According to DFT-r2SCAN, CuHfRh$_2$ (space group P4/mmm, No. 123) has a theoretical bandgap of 0.00 eV.
At the vdW-DF-cx level, Al$_4$Fe$_5$Si (space group P4/mmm, No. 123) (remark: doubtful: it includes the strain energy of another functional's geometry) shows a formation energy per atom of -0.38 eV per atom.